When PdAu6Al2 (space group No. 12) is calculated with r²SCAN (remark: metallic, and in good metals electrons carry most of the heat), the B/G ratio is 5.10, the compressional wave velocity is 3.36 km s⁻¹, the transverse sound velocity is 1.32 km s⁻¹, the mean acoustic wave velocity is 1.50 km s⁻¹, the θ_Debye is 174 K and the minimum lattice thermal conductivity is 0.51 W/(m K). When Ag2HgGeTeS3 (space group No. 8) is calculated with r2SCAN+rVV10 and r2SCAN, the single-crystal elastic constant C44 is 20.2 GPa, the single-crystal elastic constant C55 is 17.0 GPa, the single-crystal elastic constant C66 is 8.0 GPa, the single-crystal elastic constant C15 is 0.5 GPa, the single-crystal elastic constant C25 is 2.3 GPa and the single-crystal elastic constant C35 is 0.7 GPa. When Ba6RhPtAu2 (space group R3) is calculated with r²SCAN, the intraband plasma frequency is 1.94 eV, the vF,rms is 2.82 ×10⁵ m/s, the bulk resistivity × electron mean free path is 40.7 ×10⁻¹⁶ Ω m², the ωp,min is 1.88 eV, the maximum plasma energy ħω_p is 2.07 eV and the ρ0λ along the best axis is 38.8 ×10⁻¹⁶ Ω m². We ran HSE06+D3 on AgSi2As3 (space group Cc) and found that its calculated minimum direct band gap is 0.75 eV, its density ρ is 5.06 g/cm3 and its E_hull (compound itself excluded from the hull) is 82 meV/atom. When Mg3SeO6 (space group No. 148) is calculated with r²SCAN, the ΔEf is -2.12 eV/atom. We ran HSE06 with spin–orbit coupling on electrons in Ba4SrTe5 (space group R-3m) and found that its Seebeck coefficient at 900 K and a carrier concentration of 1e+18 cm⁻³ is -618 μV K⁻¹, its Seebeck coefficient at 900 K and a carrier concentration of 1e+19 cm⁻³ is -420 μV K⁻¹, its Seebeck coefficient at 900 K and a carrier concentration of 1e+20 cm⁻³ is -227 μV K⁻¹ and its Seebeck coefficient at 900 K and a carrier concentration of 1e+21 cm⁻³ is -86 μV K⁻¹. When mobile electrons in D023 Pd3In is calculated with r2SCAN with spin–orbit coupling (remark: The undoped crystal's own electrons and holes change the coefficient by 10 μV/K or more up to 10²¹ per cm³ at 300 K, up to 10²¹ at 600 K and up to 10²¹ at 900 K, and the second set's often at heavier doping and lower temperature too. Those values, of which some even have their sign reversed, hang on the overlap, and on giving electrons and holes the same relaxation time), the Seebeck coefficient at 300 K and a carrier concentration of 1e+18 cm⁻³ is 5 μV K⁻¹, the Seebeck coefficient at 300 K and a carrier concentration of 1e+19 cm⁻³ is 5 μV K⁻¹, the Seebeck coefficient at 300 K and a carrier concentration of 1e+20 cm⁻³ is 5 μV K⁻¹ and the Seebeck coefficient at 300 K and a carrier concentration of 1e+21 cm⁻³ is -1 μV K⁻¹. We ran r2SCAN+rVV10 on UO2(OH)2 (space group Cmce) and found that its vib. free energy (50 K) is 136 meV/atom, its vib. free energy (100 K) is 135 meV/atom, its vib. free energy (200 K) is 127 meV/atom, its vib. free energy (298 K) is 112 meV/atom, its vib. free energy (600 K) is 39 meV/atom and its vib. free energy (1000 K) is -105 meV/atom. When CsLiUCl5 (space group C2/c) is calculated with r2SCAN+U, the Cs 5p orbital occupancy per atom is 6.0, the occupied Cs 5p band centre relative to the VBM is -8.72 eV, the U 6d orbital occupancy per atom is 1.6, the U 5f orbital occupancy per atom is 3.2, the occupied U 5f band centre relative to the VBM is -0.15 eV and the Cl 3p orbital occupancy per atom is 5.5. We ran r2SCAN+rVV10 on La4CoN (space group No. 12) and found that its atomic volume is 28.1 Å3/atom. When p-type conduction in ZrGeSe3S (space group No. 36) is calculated with HSE06 with spin–orbit coupling, the (PF/τ)_max (300 K) is 3.4 ×10¹⁰ W/(m K² s), the (PF/τ)_max (600 K) is 8.9 ×10¹⁰ W/(m K² s) and the (PF/τ)_max (900 K) is 15 ×10¹⁰ W/(m K² s). When an YAu2(101) slab (space group No. 139) (Au-terminated, with Y beneath) is calculated with r²SCAN, the displacement of surface gold atoms away from the middle of the slab is -0.14 angstrom. When V_Be in K2Na4Be2O5 (space group No. 136) is calculated with r2SCAN with HSE06 band edges, the unpaired-electron count n_unp at a net charge of +2 is 0.00, the unpaired-electron count n_unp at a net charge of +1 is 1, the unpaired-electron count n_unp at a net charge of 0 is 0.00, the unpaired-electron count n_unp at a net charge of -1 is 1 and the unpaired-electron count n_unp at a net charge of -2 is 0.00. When Mg14FeCrO16 (space group No. 47) is calculated with r2SCAN+U shifted to the HSE06 gap, the static index of refraction (electronic only) is 1.74, the electronic part of the relative permittivity (εel) is 3.02, the refractive index at a wavelength of 589 nm is 1.76, the optical birefringence (λ → ∞) is 0.013, the birefringence value (Δn) at λ = 589 nm is 0.019 and the Abbe number Vd is 39. We ran r²SCAN on titanium mononitride (space group No. 194) and found that its EFG Vzz (Ti) is -2.23 ×10²¹ V/m², its EFG asymmetry parameter η at the Ti site is 0.00, its modulus of the titanium nuclear quadrupole coupling e²Qq/h is 13.3 MHz, its highest pure quadrupole resonance frequency of titanium is 2.86 MHz, its EFG Vzz (N) is 0.61 ×10²¹ V/m² and its EFG asymmetry parameter η at the N site is 0.00. We ran r2SCAN+rVV10 on a film of hexagonal molybdenum mononitride (10-10) on cubic iridium(100) and found that its work of interfacial separation is 4.35 J m-2 and its closest atomic contact across the interface is 1.97 angstrom. When O as an interstitial at the interface of TiSi(001) on Si(111) (1.95×10¹⁴ per cm²) is calculated with HSE06 (remark: this method puts another site lower; an idealized interface; the same calculation in r2SCAN failed its lab check), the change in n-type Schottky barrier height (doped − undoped) is -0.06 eV. When Rb3Au3Sb2 (space group No. 166) is calculated with HSE06 with spin–orbit coupling, the relaxation-time-normalized electrical conductivity of the undoped crystal at 900 K is 0.0015 ×10¹⁸ per Ω m s. We ran r²SCAN on Li13W15N28 (space group No. 12) and found that its bulk modulus B0 is 201 GPa. We ran r²SCAN on BaNiRh2 (space group R-3m) and found that its ε′(633 nm) is -6.9 and its ε″(633 nm) is 14. We ran r2SCAN+U on V5O8 (space group No. 9) and found that its altermagnetic (AM) stabilisation energy ΔE = min(E_non-AM) − min(EAM) is -6.9 meV per magnetic atom. We ran r²SCAN on calcium hafnate (space group No. 63) (remark: has imaginary modes; without LO-TO splitting) and found that its top zone-centre optical mode is 817 cm-1. When YRu2Zn3 (space group No. 191) is calculated with r2SCAN+rVV10, the electronic density of states near the Fermi level (within about 0.2 eV) is 0.677 states/eV per atom. We ran r²SCAN on La2PtCuGe4 (space group No. 38) and found that its ρλ product along the least favorable axis is 34.8 ×10⁻¹⁶ Ω m².